First-principles data

intermetallic Ta$_3$Nb$_4$Sn in P4/mmm; r2SCAN; N(E$_F$): 0.93 per eV per atom
magnesium manganese ruthenium carbide MgMn$_2$RuC in P4/mmm; r2SCAN; N(E$_F$): 0.31 per eV per atom
Hf2TiInC in P4/mmm; r2SCAN; N(E$_F$): 0.57 per eV per atom
magnesium ruthenium iridium silicide MgRuIrSi in F$\bar{4}$3m; r2SCAN; N(E$_F$): 0.30 per eV per atom
CaRh$_2$SiP in I4mm; r2SCAN; N(E$_F$): 0.54 per eV per atom
BaPd4Si12 in Im-3; r2SCAN; N(E$_F$): 0.50 per eV per atom
Yb3BiRu4O14 in R-3m; r2SCAN; N(E$_F$): 0.81 per eV per atom
Nb$_2$Ru$_5$GeB$_2$ in P4/mbm; r2SCAN; N(E$_F$): 0.31 per eV per atom
CrP4O12 in C2/c; r²SCAN+U; N(E$_F$): 0.076 per eV per atom
La2Ni3AuSb4 in P-4m2; r2SCAN; N(E$_F$): 0.35 per eV per atom
intermetallic BaIn$_3$Bi$_3$ in R$\bar{3}$; r²SCAN+rVV10; N(E$_F$): 0.27 per eV per atom
intermetallic LaAg$_2$GaSn in P4/nmm; r2SCAN; N(E$_F$): 0.37 per eV per atom
zirconium niobium gold carbide Zr$_2$Nb$_4$Au$_3$C$_3$ in C2/c; r2SCAN; N(E$_F$): 0.57 per eV per atom
magnesium nickel oxide MgNi$_2$O$_4$ in Pmmn; r²SCAN+U; N(E$_F$): 0.030 per eV per atom
NiPd3Ga2 in Ibam; r2SCAN; N(E$_F$): 0.44 per eV per atom
ZrTa2Ga in Cmcm; r2SCAN; N(E$_F$): 0.85 per eV per atom
europium platinum arsenide EuPtAs in I4$_1$md; r2SCAN; N(E$_F$): 0.73 per eV per atom
Gd2YMg3Pd2Au in Amm2; r2SCAN; N(E$_F$): 0.72 per eV per atom
intermetallic ZnSn$_2$Bi in R3m; r²SCAN+rVV10; N(E$_F$): 0.37 per eV per atom
intermetallic Sc$_4$Ni$_2$PtAu in R$\bar{3}$m; r2SCAN; N(E$_F$): 0.57 per eV per atom
Sr2MgCu2 in P4/mbm; r2SCAN; N(E$_F$): 0.62 per eV per atom
intermetallic HfRhAl in Pnma; r2SCAN; N(E$_F$): 0.47 per eV per atom
Ce5Ir4 in Pnma; r2SCAN; N(E$_F$): 1.56 per eV per atom
cesium potassium scandium fluoride Cs$_3$K$_2$ScF$_9$ in P$\bar{3}$m1; r2SCAN; N(E$_F$): 0.43 per eV per atom
intermetallic YNi$_4$Zn in Cmmm; r2SCAN; N(E$_F$): 0.68 per eV per atom
intermetallic Ba$_3$Pd$_8$Pt in R$\bar{3}$m; r2SCAN; N(E$_F$): 0.82 per eV per atom
intermetallic VFe$_2$Ni in P4/mmm; r2SCAN; N(E$_F$): 0.51 per eV per atom
CaRhZnGe2 in I-4m2; r2SCAN; N(E$_F$): 0.51 per eV per atom
lanthanum tin oxide La$_{10}$Sn$_4$O$_3$ in I4/mmm; r2SCAN; N(E$_F$): 0.87 per eV per atom
strontium tungsten oxide SrW$_4$O$_{12}$ in Im$\bar{3}$m; r²SCAN+U; N(E$_F$): 0.17 per eV per atom
intermetallic Hf$_{12}$In$_3$Al in P4/mmm; r2SCAN; N(E$_F$): 0.74 per eV per atom
intermetallic V$_2$CuAu in P4mm; r2SCAN; N(E$_F$): 0.15 per eV per atom